Task: estimate the DFT-r2SCAN result for RhIr₂Al₈ (space group Immm, orthorhombic).
Answer: unscreened Drude plasma frequency ħω_p 3.69 eV, minimum unscreened ħω_p over polarizations 3.08 eV, position of the lowest plasmon resonance 19.08 eV, solar-weighted absorptance of an optically thick sample 47 %, fraction of daylight transmitted by a 10-nm-thick film 32 % and spectral width of the indefinite-permittivity range 0.00 eV

Task: estimate the DFT-r2SCAN result for MnPt₅Sb (space group P4/mmm, tetragonal).
Answer: unscreened Drude plasma frequency ħω_p 4.96 eV, position of the lowest plasmon resonance 21.86 eV, localised surface plasmon Q factor (−ε_1/ε_2) for 633 nm light 0.16, solar-weighted absorptance of an optically thick sample 36 %, fraction of daylight transmitted by a 10-nm-thick film 14 % and spectral width of the indefinite-permittivity range 0.00 eV

Q: What does DFT-r2SCAN give for YAl₄Sn (space group F-43m, cubic)?
A: The unscreened Drude plasma frequency ħω_p is 5.92 eV, the position of the lowest plasmon resonance is 14.57 eV, the localised surface plasmon Q factor (−ε_1/ε_2) for 633 nm light is 0.82, the solar-weighted absorptance of an optically thick sample is 24 %, the fraction of daylight transmitted by a 10-nm-thick film is 12 % and the interband ε_2 averaged over 800–2500 nm is 70.

Q: What does DFT-r2SCAN give for SmIr2Si2 (space group I4/mmm)?
A: The unscreened Drude plasma frequency ħω_p is 4.44 eV, the minimum unscreened ħω_p over polarizations is 3.81 eV, the position of the lowest plasmon resonance is 17.23 eV, the solar-weighted absorptance of an optically thick sample is 47 %, the fraction of daylight transmitted by a 10-nm-thick film is 33 % and the spectral width of the indefinite-permittivity range is 0.00 eV.

Q: What does DFT-r2SCAN give for ScPt₉Sn₂ (space group P4/mmm, tetragonal)?
A: The unscreened Drude plasma frequency ħω_p is 2.67 eV, the minimum unscreened ħω_p over polarizations is 2.56 eV, the position of the lowest plasmon resonance is 22.76 eV, the solar-weighted absorptance of an optically thick sample is 41 %, the fraction of daylight transmitted by a 10-nm-thick film is 10 % and the spectral width of the indefinite-permittivity range is 0.00 eV.

Q: What does DFT-r2SCAN give for LaIrSn (space group P-62m, hexagonal)?
A: The unscreened Drude plasma frequency ħω_p is 2.72 eV, the minimum unscreened ħω_p over polarizations is 2.62 eV, the position of the lowest plasmon resonance is 13.69 eV, the solar-weighted absorptance of an optically thick sample is 50 %, the fraction of daylight transmitted by a 10-nm-thick film is 24 % and the spectral width of the indefinite-permittivity range is 0.00 eV.

Task: estimate the DFT-r2SCAN result for SrMg₂Ir (space group Cmcm, orthorhombic).
Answer: unscreened Drude plasma frequency ħω_p 3.98 eV, minimum unscreened ħω_p over polarizations 3.55 eV, position of the lowest plasmon resonance 7.10 eV, localised surface plasmon Q factor (−ε_1/ε_2) for 633 nm light 0.31, solar-weighted absorptance of an optically thick sample 42 % and fraction of daylight transmitted by a 10-nm-thick film 32 %

Q: What does DFT-r2SCAN give for Ta₂Ir₂Au (space group P4/mbm, tetragonal)?
A: The unscreened Drude plasma frequency ħω_p is 4.44 eV, the minimum unscreened ħω_p over polarizations is 4.21 eV, the position of the lowest plasmon resonance is 15.32 eV, the solar-weighted absorptance of an optically thick sample is 45 %, the fraction of daylight transmitted by a 10-nm-thick film is 22 % and the spectral width of the indefinite-permittivity range is 0.00 eV.